First-principles data

IrB (No. 129)
functional: MACE-MPA-0 (machine-learned potential)
cell volume (4 atoms): 44.09 Å³